Simulation summary

Compound	Space group	experiment	Theory	Result
Na<sub>2</sub>LaZn<sub>2</sub>P<sub>3</sub>	I4/mmm	-	r²SCAN+rVV10	ρ 4.06 g/cm3; formation energy with respect to competing phases 96 meV per atom; cohesive energy 3.32 eV per atom
PdBi	P-43m	PdBi (sobolevskite, P63/mmc): density 11.88 g/cm³ (X-ray density)	DFT-r2SCAN	ρ 11.75 g/cm3; cohesive energy 3.34 eV per atom; electronic density of states at the Fermi level N(E<sub>F</sub>) 0.555 per eV per atom
CuTl<sub>2</sub>AlP<sub>2</sub>	Ibam	-	r²SCAN+rVV10	ρ 7.23 g/cm3; cohesive energy 3.47 eV per atom; electronic density of states at the Fermi level N(E<sub>F</sub>) 0.107 per eV per atom
UNi<sub>2</sub>Ge<sub>2</sub>	I4/mmm	-	DFT-r2SCAN	ρ 10.30 g/cm3; formation energy with respect to competing phases 13 meV per atom; cohesive energy 5.03 eV per atom; electronic density of states at the Fermi level N(E<sub>F</sub>) 0.54 per eV per atom
YSc<sub>6</sub>Os<sub>3</sub>	P4/mmm	-	DFT-r2SCAN	ρ 7.24 g/cm3; formation energy with respect to competing phases 29 meV per atom; cohesive energy 5.63 eV per atom; electronic density of states at the Fermi level N(E<sub>F</sub>) 0.59 per eV per atom
Lu<sub>2</sub>MgS<sub>4</sub> thiospinel	-	-	DFT-PBE	ρ 5.01 g/cm3; formation energy with respect to competing phases -11 meV per atom; cohesive energy 5.03 eV per atom
Pd<sub>2</sub>SeI<sub>2</sub>	I-4m2	-	r²SCAN+rVV10	ρ 6.43 g/cm3; formation energy with respect to competing phases 71 meV per atom; cohesive energy 3.14 eV per atom
GdIr<sub>6</sub>B<sub>3</sub>	P-6	-	DFT-r2SCAN	ρ 16.66 g/cm3; formation energy with respect to competing phases 69 meV per atom; cohesive energy 6.96 eV per atom; electronic density of states at the Fermi level N(E<sub>F</sub>) 0.33 per eV per atom
ordered KI<sub>0.75</sub>Br<sub>0.25</sub>	Pm-3m	-	DFT-PBE	ρ 2.89 g/cm3; formation energy with respect to competing phases 11 meV per atom; cohesive energy 2.66 eV per atom
Sc<sub>2</sub>B<sub>3</sub>C	Pmm2	-	r²SCAN+rVV10	ρ 3.95 g/cm3; cohesive energy 6.68 eV per atom; electronic density of states at the Fermi level N(E<sub>F</sub>) 0.217 per eV per atom
Na<sub>2</sub>MgP	P4/nmm	-	DFT-r2SCAN	ρ 1.67 g/cm3; formation energy with respect to competing phases 28 meV per atom; electronic density of states at the Fermi level N(E<sub>F</sub>) 0.15 per eV per atom
Cs2CdO2	I4/mmm	-	DFT-r2SCAN	ρ 4.81 g/cm3; formation energy with respect to competing phases 39 meV per atom; cohesive energy 2.82 eV per atom
BaCdGa	P-6m2	-	DFT (LDA)	ρ 6.38 g/cm3; electronic density of states at the Fermi level N(E<sub>F</sub>) 0.69 per eV per atom
LiSb<sub>2</sub>Te	P4/mmm	-	r²SCAN+rVV10	ρ 6.09 g/cm3; formation energy with respect to competing phases 326 meV per atom; cohesive energy 2.57 eV per atom; electronic density of states at the Fermi level N(E<sub>F</sub>) 0.41 per eV per atom
MnOsO<sub>4</sub>	P2<sub>1</sub>/c	-	r²SCAN+U	ρ 7.98 g/cm3; electronic density of states at the Fermi level N(E<sub>F</sub>) 0.24 per eV per atom
AcPd<sub>2</sub>As<sub>2</sub>	I4/mmm	-	DFT-r2SCAN	ρ 9.53 g/cm3; formation energy with respect to competing phases 36 meV per atom; cohesive energy 4.46 eV per atom; electronic density of states at the Fermi level N(E<sub>F</sub>) 0.30 per eV per atom
Si<sub>2</sub>CN<sub>2</sub>H<sub>2</sub>	Cmc2<sub>1</sub>	-	DFT-r2SCAN	ρ 2.54 g/cm3; formation energy with respect to competing phases 40 meV per atom; cohesive energy 5.19 eV per atom
Cs<sub>2</sub>LaReO<sub>6</sub>	Fm-3m	-	DFT-r2SCAN	ρ 6.92 g/cm3; formation energy with respect to competing phases 59 meV per atom; cohesive energy 5.35 eV per atom
Sn (elemental tin)	C2/m	Sn (I41/amd): cohesive energy 3.13 eV per atom (0 K); Sn (β, I41/amd): density 7298.4 kg/m³, or 7.2984 g/cm³ (288 K)	DFT-r2SCAN	ρ 5.36 g/cm3; cohesive energy 3.19 eV per atom; electronic density of states at the Fermi level N(E<sub>F</sub>) 0.024 per eV per atom
Ba<sub>3</sub>YSb<sub>2</sub>O<sub>9</sub>	P-3m1	-	DFT-r2SCAN	ρ 6.52 g/cm3; cohesive energy 5.43 eV per atom
CoSeCl	P-3m1	-	r²SCAN+rVV10	ρ 5.13 g/cm3; formation energy with respect to competing phases 70 meV per atom; cohesive energy 3.65 eV per atom
CuAu(CN)<sub>2</sub>	P6/mmm	-	DFT-PBEsol	ρ 5.45 g/cm3
Bi<sub>2</sub>SeS<sub>2</sub>	P-3m1	-	DFT-r2SCAN	ρ 6.52 g/cm3; formation energy with respect to competing phases 38 meV per atom; cohesive energy 2.99 eV per atom
In2CrGeO8	Amm2	-	DFT-PBE	ρ 4.79 g/cm3; formation energy with respect to competing phases 25 meV per atom; cohesive energy 4.70 eV per atom
Rb<sub>2</sub>Ti<sub>4</sub>O<sub>9</sub> (rubidium tetratitanate)	C2/m	-	r²SCAN+rVV10	ρ 4.08 g/cm3; formation energy with respect to competing phases -9 meV per atom; cohesive energy 6.29 eV per atom
Os<sub>2</sub>HfIn	Fm-3m	-	DFT-r2SCAN	ρ 16.61 g/cm3; cohesive energy 6.42 eV per atom; electronic density of states at the Fermi level N(E<sub>F</sub>) 0.765 per eV per atom
NiAs-type titanium monosulphide	-	density 4.46 g/cm³ (hexagonal, theoretical density)	DFT-r2SCAN	ρ 4.35 g/cm3; formation energy with respect to competing phases 281 meV per atom; cohesive energy 5.19 eV per atom; electronic density of states at the Fermi level N(E<sub>F</sub>) 0.68 per eV per atom
NbVB<sub>8</sub>	Pmmm	-	DFT-PBE	ρ 4.48 g/cm3; formation energy with respect to competing phases 262 meV per atom; cohesive energy 6.42 eV per atom; electronic density of states at the Fermi level N(E<sub>F</sub>) 0.33 per eV per atom
huntite-type holmium aluminium borate	-	-	DFT-r2SCAN	ρ 4.46 g/cm3; formation energy with respect to competing phases -11 meV per atom
CuAuI<sub>2</sub>	Cmme	-	r²SCAN+rVV10	ρ 7.37 g/cm3; formation energy with respect to competing phases 44 meV per atom; cohesive energy 2.81 eV per atom
LaNiPO	P4/nmm	-	r²SCAN+rVV10	ρ 6.21 g/cm3; formation energy with respect to competing phases -37 meV per atom; cohesive energy 6.03 eV per atom; electronic density of states at the Fermi level N(E<sub>F</sub>) 0.33 per eV per atom
Ca<sub>7</sub>SiSb<sub>2</sub>O<sub>2</sub>	I4/mmm	-	r²SCAN+rVV10	ρ 3.48 g/cm3; formation energy with respect to competing phases -2 meV per atom; cohesive energy 4.43 eV per atom